Computed values

r2SCAN+U run on AgMgCrCl6 in P-31c, #163 finished: volume of the unit cell (Z = 2) = 401.8 Å³
GGA-PBE run on AgCuAl in P3m1, #156 finished: volume of the unit cell (3 atoms) = 45.80 Å³
HSE run on CrAsSiO in P4/nmm, #129 finished: volume of the unit cell = 154.7 Å³, number of atoms in the cell = 8
GGA-PBE run on FeSb (iron monoantimonide) in P6_3/mmc, #194 finished: volume of the unit cell (Z = 2) = 69.96 Å³